With PET-MAD, by classical dynamics at 300 K, we obtain for SrSc<sub>2</sub>ThO<sub>6</sub> (Pmc2<sub>1</sub>) (temperature: 2400) an α<sub>L</sub>(300 K) from MD with a universal MLIP of 10.4 ppm/K.
Calculations on LiMg<sub>2</sub>In (Pmmn) (temperature: 800) with PET-OMat, by classical dynamics at 300 K yield an α<sub>L</sub>(300 K) from MD with a universal MLIP of 31.6 ppm/K.